Simulation summary

Task: estimate the r²SCAN result for monoclinic lead metastannate (PbSnO<sub>3</sub>) (#12) (external pressure of 6 GPa).
Answer: relative enthalpy ΔH vs. the Fd-3m polymorph -91.67 meV/atom